{"compound": "LaCuGa", "space_group": "C2/m", "method": "r²SCAN", "mean atomic volume [A^3/atom]": 21.5}
{"compound": "SrPtAl2", "space_group": "R-3m, No. 166", "method": "MACE-MPA-0 (machine-learned potential)", "mean atomic volume [A^3/atom]": 23.5}